Calculated properties

Within MACE-MPA-0 (machine-learned potential), InB3AsSb3 (space group No. 38) is found to have a volume of the unit cell (16 atoms) of 332.8 Å³.
NbPt2Se4STe (space group No. 8) was studied in r2SCAN meta-GGA, where its unit cell volume equals 414.0 Å³, its number of atoms in the cell equals 18 and its volume per atom equals 23.00 Å³.
Within GGA-PBEsol, Ca8N2Bi2TeSe (space group No. 38) is found to have a unit cell volume of 704.8 Å³, a number of formula units Z of 2 and a volume per atom of 25.17 Å³.
Within GGA-PBEsol, ZnCd3S2Se2 (space group No. 160) is found to have a cell volume V (hexagonal axes) of 478.7 Å³ and a number of atoms in the cell of 24.
Within r²SCAN+U+rVV10, Na2MoCl4 (space group P4/mcc) is found to have a volume of the unit cell (Z = 2) of 354.3 Å³ and a volume per atom of 25.31 Å³.
Within r2SCAN meta-GGA, Hf2N2Te (space group No. 164) is found to have a cell volume of 81.75 Å³ and a number of atoms in the cell of 5.
Within EAM (force field), Co3Fe (space group No. 12) is found to have a volume of the unit cell (Z = 2) of 89.71 Å³.
Within MACE-MPA-0 (machine-learned potential), Nb3AlC2 (space group No. 194) is found to have a unit cell volume of 163.9 Å³ and a number of atoms in the cell of 12.
Within vdW-DF-cx, TiTaB2 (space group No. 38) is found to have a cell volume of 86.52 Å³ and a number of atoms in the cell of 8.
Within r²SCAN+U, CaCrF5 (space group No. 15) is found to have a unit cell volume (Z = 4) of 395.6 Å³.
Within r2SCAN meta-GGA, SrAl(PO4)2 (space group No. 164) is found to have a conventional cell volume of 150.1 Å³ and a number of atoms in the cell of 12.
Within GGA-PBEsol, GaAlSb2 (space group Pmn21) is found to have a unit cell volume (8 atoms) of 230.6 Å³.